Computed values

Sr3Cr2ZrO9 (C2)
functional: r2SCAN+U
total magnetic moment: 0.00 μB/formula unit

Ba2CrO3F (P4/nmm)
functional: PBE+U
remark: other calculations of this phase find no net moment
total spin moment: 3.00 μB per formula unit

SrBe2P2 (I4/mmm)
functional: hybrid DFT (HSE06)
net magnetisation: 0.00 μB per formula unit

Mg4Rh7Ge6 (Im-3m)
functional: DFT (r2SCAN)
magnetic moment per formula unit: 0.00 μB

Mn3CuC (R-3m)
functional: DFT (PBE)
remark: another spin order may be lower
total spin moment per formula unit: 6.92 μB

Nb6CoGe (Pm-3)
functional: DFT (r2SCAN)
total spin moment per formula unit: 0.00 μB

LaAsS (Pnma)
functional: DFT (r2SCAN)
total magnetic moment: 0.00 μB per formula unit

FeRh4AgGa2 (P4/mmm)
functional: SCAN+rVV10
net moment per formula unit: 4.83 μB

ThHfO4 (C2/c)
functional: DFT (r2SCAN)
magnetic moment: 0.00 μB per formula unit

Zr4CuC2S (P-6m2)
functional: DFT (r2SCAN)
total spin moment per formula unit: 0.73 μB

Ag2GaFeTe4 (I-4)
functional: DFT (PBEsol)
remark: another spin order may be lower
total spin moment per formula unit: 3.40 μB

4H-ZnS (P63mc)
functional: r2SCANh
net magnetic moment: 0.00 μB per formula unit

Ta2Pt2GaAl (Cmcm)
functional: hybrid DFT (HSE06)
net magnetisation: 0.00 μB per formula unit

Dy5Cd (Cmmm)
functional: DFT (r2SCAN)
remark: 4f moments left out
total magnetic moment: 0.00 μB/formula unit

LiBaCeCl6 (P-31c)
functional: r2SCAN+U
total spin moment: 1.00 μB/formula unit

Ta8Mo4AsS23 (Cm)
functional: DFT (r2SCAN)
total spin moment per formula unit: 0.00 μB

EuPdGe3 (I4mm)
functional: hybrid DFT (HSE06)
remark: other calculations of this phase find no net moment
total magnetic moment: 6.91 μB per formula unit

K2Na2NpO4 (C2/m)
functional: r2SCAN+U
total magnetic moment per formula unit: 3.00 μB

Pd3Sn2P (Cmc21)
functional: DFT (r2SCAN)
net moment per formula unit: 0.00 μB

FeCo2S4 (C2/m)
functional: DFT (r2SCAN)
remark: doubtful: it relaxed to a cell whose proportions differ from the given one's by over 8%; another spin order may be lower
net moment per formula unit: 3.43 μB

PaPtTl (F-43m)
functional: DFT (PBEsol)
magnetic moment: 0.00 μB per formula unit

Ca2NiO3Br (P4/nmm)
functional: r2SCAN+U+rVV10
remark: the magnetic order is undecided
magnetic moment per formula unit: 1.00 μB

NaSrTbCl6 (P3)
functional: DFT (r2SCAN)
remark: 4f moments left out
net magnetic moment: 0.00 μB per formula unit

VSn3Se8 (P2/m)
functional: rVV10
remark: another spin order may be lower
total magnetic moment: 0.90 μB per formula unit